First-principles data

KNaSmNbO5 (P4/nmm), calculated at 300 K by DFT (r2SCAN) -> κ_lat (a axis) 3.3 W/m-K, lattice contribution to the b-axis thermal conductivity 3.3 W/m-K, κL,c 2.1 W/m-K
Ba2HgS3 (Pnma), at 300 K by r²SCAN+rVV10 -> κ_lat (a axis) 1.2 W/m-K, lattice contribution to the b-axis thermal conductivity 1.7 W/m-K, κL,c 1.1 W/m-K
europium thioaluminate (Cccm), calculated at 600 K by DFT (r2SCAN) -> κ_lat (a axis) 4.0 W/m-K, lattice contribution to the b-axis thermal conductivity 1.1 W/m-K, κL,c 1.1 W/m-K
Y6UO12 (R-3), at 300 K by DFT (r2SCAN) -> phonon thermal conductivity (κph) 4.8 W/m-K, isotopically pure lattice thermal conductivity 4.8 W/m-K, lattice thermal conductivity at a crystallite size of 100 nm 3.3 W/m-K, thermal diffusivity due to phonons 2.0 mm²/s, constant-volume volumetric heat capacity ρc_v 2.37 MJ/(m³ K), heat-capacity-weighted anharmonic linewidth-to-frequency ratio in percent 2.1
Cs3Cr2Br9 (P6_3/mmc), calculated at 300 K by r²SCAN+U+rVV10 -> κ_lat (a axis) 0.50 W/m-K, lattice contribution to the b-axis thermal conductivity 0.50 W/m-K, κL,c 0.47 W/m-K
ZnIn2SnP4 (I-42m), calculated at 600 K by DFT (r2SCAN) -> κ_lat (a axis) 15 W/m-K, lattice contribution to the b-axis thermal conductivity 15 W/m-K, κL,c 16 W/m-K
manganic fluoride (C2/c), calculated at 300 K by r²SCAN+U -> phonon thermal conductivity (κph) 4.5 W/m-K, isotopically pure lattice thermal conductivity 4.5 W/m-K, lattice thermal conductivity at a crystallite size of 100 nm 3.9 W/m-K, thermal diffusivity due to phonons 1.6 mm²/s, constant-volume volumetric heat capacity ρc_v 2.72 MJ/(m³ K), heat-capacity-weighted anharmonic linewidth-to-frequency ratio in percent 3.1
Ba2TeS (P63/mmc), at 600 K by r²SCAN+rVV10 -> phonon thermal conductivity (κph) 1.3 W/m-K, isotopically pure lattice thermal conductivity 1.3 W/m-K, lattice thermal conductivity at a crystallite size of 100 nm 1.0 W/m-K, thermal diffusivity due to phonons 1.2 mm²/s, constant-volume volumetric heat capacity ρc_v 1.09 MJ/(m³ K), heat-capacity-weighted anharmonic linewidth-to-frequency ratio in percent 4.7
Pr2Mn2O3Se2 (I4/mmm), calculated at 300 K by DFT (r2SCAN) -> phonon thermal conductivity (κph) 2.2 W/m-K, isotopically pure lattice thermal conductivity 2.2 W/m-K, lattice thermal conductivity at a crystallite size of 100 nm 1.9 W/m-K, thermal diffusivity due to phonons 1.0 mm²/s, constant-volume volumetric heat capacity ρc_v 2.07 MJ/(m³ K), heat-capacity-weighted anharmonic linewidth-to-frequency ratio in percent 7.8
K3Pb2PaS6 (C2/m), calculated at 300 K by r²SCAN+rVV10 -> phonon thermal conductivity (κph) 1.3 W/m-K, isotopically pure lattice thermal conductivity 1.3 W/m-K, lattice thermal conductivity at a crystallite size of 100 nm 1.0 W/m-K, thermal diffusivity due to phonons 0.91 mm²/s, constant-volume volumetric heat capacity ρc_v 1.43 MJ/(m³ K), heat-capacity-weighted anharmonic linewidth-to-frequency ratio in percent 4.2
TiSn2O4 (P4_2/mbc), calculated at 300 K by DFT (r2SCAN) -> κ_lat (a axis) 2.2 W/m-K, lattice contribution to the b-axis thermal conductivity 2.2 W/m-K, κL,c 5.6 W/m-K
Rb2CaP2O6 (R-3m), at 600 K by DFT (r2SCAN) -> κ_lat (a axis) 1.3 W/m-K, lattice contribution to the b-axis thermal conductivity 1.3 W/m-K, κL,c 1.1 W/m-K
Ba2HI2F (P-4m2), at 600 K by r²SCAN+rVV10 -> phonon thermal conductivity (κph) 1.0 W/m-K, isotopically pure lattice thermal conductivity 1.0 W/m-K, lattice thermal conductivity at a crystallite size of 100 nm 0.91 W/m-K, thermal diffusivity due to phonons 0.72 mm²/s, constant-volume volumetric heat capacity ρc_v 1.39 MJ/(m³ K), heat-capacity-weighted anharmonic linewidth-to-frequency ratio in percent 8.0
HTB-ferric fluoride, calculated at 300 K by r²SCAN+U -> phonon thermal conductivity (κph) 3.5 W/m-K, isotopically pure lattice thermal conductivity 3.5 W/m-K, lattice thermal conductivity at a crystallite size of 100 nm 3.0 W/m-K, thermal diffusivity due to phonons 1.5 mm²/s, constant-volume volumetric heat capacity ρc_v 2.31 MJ/(m³ K), heat-capacity-weighted anharmonic linewidth-to-frequency ratio in percent 3.1
magnesium wolframate (Pbcn), calculated at 600 K by DFT (r2SCAN) -> κ_lat (a axis) 3.0 W/m-K, lattice contribution to the b-axis thermal conductivity 2.9 W/m-K, κL,c 3.0 W/m-K
Ba2LuRuO6 (Fm-3m), at 600 K by DFT (r2SCAN) -> phonon thermal conductivity (κph) 3.6 W/m-K, isotopically pure lattice thermal conductivity 3.6 W/m-K, lattice thermal conductivity at a crystallite size of 100 nm 2.9 W/m-K, thermal diffusivity due to phonons 1.3 mm²/s, constant-volume volumetric heat capacity ρc_v 2.76 MJ/(m³ K), heat-capacity-weighted anharmonic linewidth-to-frequency ratio in percent 3.8
cadmium dibromide (R-3m), calculated at 300 K by r²SCAN+rVV10 -> phonon thermal conductivity (κph) 1.8 W/m-K, isotopically pure lattice thermal conductivity 1.8 W/m-K, lattice thermal conductivity at a crystallite size of 100 nm 1.4 W/m-K, thermal diffusivity due to phonons 1.2 mm²/s, constant-volume volumetric heat capacity ρc_v 1.41 MJ/(m³ K), heat-capacity-weighted anharmonic linewidth-to-frequency ratio in percent 4.4
ordered Hg0.75Zn0.25S (P-43m), calculated at 300 K by r²SCAN+rVV10 -> phonon thermal conductivity (κph) 0.57 W/m-K, isotopically pure lattice thermal conductivity 0.57 W/m-K, lattice thermal conductivity at a crystallite size of 100 nm 0.51 W/m-K, thermal diffusivity due to phonons 0.35 mm²/s, constant-volume volumetric heat capacity ρc_v 1.62 MJ/(m³ K), heat-capacity-weighted anharmonic linewidth-to-frequency ratio in percent 6.9
natrotantite (Na2Ta4O11), calculated at 300 K by DFT (r2SCAN) -> κ_lat (a axis) 1.4 W/m-K, lattice contribution to the b-axis thermal conductivity 1.4 W/m-K, κL,c 2.6 W/m-K
half-Heusler ScPtBi, calculated at 300 K by DFT (r2SCAN) -> phonon thermal conductivity (κph) 12 W/m-K, isotopically pure lattice thermal conductivity 12 W/m-K, lattice thermal conductivity at a crystallite size of 100 nm 5.9 W/m-K, thermal diffusivity due to phonons 6.9 mm²/s, constant-volume volumetric heat capacity ρc_v 1.75 MJ/(m³ K), heat-capacity-weighted anharmonic linewidth-to-frequency ratio in percent 0.54
YFeTeO6 (P-31c), calculated at 300 K by r²SCAN+U -> κ_lat (a axis) 10 W/m-K, lattice contribution to the b-axis thermal conductivity 10 W/m-K, κL,c 8.3 W/m-K
ordered CdSnSb1.5P0.5 (C2), calculated at 300 K by r²SCAN+rVV10 -> phonon thermal conductivity (κph) 4.4 W/m-K, isotopically pure lattice thermal conductivity 4.4 W/m-K, lattice thermal conductivity at a crystallite size of 100 nm 2.0 W/m-K, thermal diffusivity due to phonons 3.5 mm²/s, constant-volume volumetric heat capacity ρc_v 1.24 MJ/(m³ K), heat-capacity-weighted anharmonic linewidth-to-frequency ratio in percent 1.6
BaSrMgS3 (Pnma), at 600 K by r²SCAN+rVV10 -> κ_lat (a axis) 1.1 W/m-K, lattice contribution to the b-axis thermal conductivity 1.6 W/m-K, κL,c 0.95 W/m-K
Sr5Sn2As6 (Pbam), calculated at 300 K by r²SCAN+rVV10 -> phonon thermal conductivity (κph) 1.9 W/m-K, isotopically pure lattice thermal conductivity 1.9 W/m-K, lattice thermal conductivity at a crystallite size of 100 nm 1.4 W/m-K, thermal diffusivity due to phonons 1.3 mm²/s, constant-volume volumetric heat capacity ρc_v 1.39 MJ/(m³ K), heat-capacity-weighted anharmonic linewidth-to-frequency ratio in percent 1.5